Within r²SCAN+U shifted to the HSE06 gap, monoclinic cobalt(III) phosphate in P21/c is found to have a static index of refraction (electronic only) of 1.81, a high-frequency dielectric constant of 3.27, a refractive index at 589 nm of 1.90, a birefringence Δn at long wavelengths of 0.110, a birefringence at 589 nm of 0.136 and an Abbe no. of 9.3.
A lanthanum self-interstitial (La_i) in X1-lanthanum oxyorthosilicate was studied in HSE, where its (−2/0) CTL above the VBM equals 5.50 eV and its (−2/0) CTL below the CBM equals 0.74 eV.